| Compound | Space group | Method | Result |
|---|---|---|---|
| Mg-Au compound Mg₂Au | Pnma | r2SCAN meta-GGA | conventional cell volume (Z = 4) 227.9 Å³ |
| gadolinium iron boride GdFeB₄ | Cmmm | r2SCAN meta-GGA | conventional cell volume 234.2 Å³; number of atoms in the cell 24 |
| ordered PbZr₀.₅Ti₀.₅O₃ | Pmm2 | r2SCAN meta-GGA | conventional cell volume 138.0 Å³; number of atoms in the cell 10 |
| ordered CsAuBr₁.₅Cl₁.₅ | Fmm2 | PET-OMAD-S (machine-learned potential) | conventional cell volume 1238 Å³; number of atoms in the cell 40; volume per atom 30.94 Å³ |
| Pt₂TiSe₃Te₃ | P3m1 | optB88-vdW | conventional cell volume (Z = 1) 225.2 Å³ |
| ZrO2 | Pnma | MACE-MPA-0 (machine-learned potential) | conventional cell volume 262.7 Å³; number of formula units Z 4 |
| CsScBr3 | Pm-3m | GGA-PBEsol | conventional cell volume (Z = 1) 153.6 Å³ |
| AgBa₂SbO₆ | I4/m | LAK | conventional cell volume (Z = 2) 301.3 Å³ |